Task: estimate the r2SCAN+rVV10 result for tetragonal CoI2 (P-4m2, No. 115).
Answer: magnetic moment 0.00 μB per atom